Calculated properties

According to r2SCAN, W3O5 [Cmcm] (remark: the magnetic order is undecided) has a maximum on-site magnetic moment of 0.29 Bohr magnetons, a spontaneous magnetization of 0.00 T, an abs((N_↑ − N_↓)/(N_↑ + N_↓)) at EF of 0.00 % and an E(lowest non-FM order) − E(FM) of -2 meV per magnetic atom.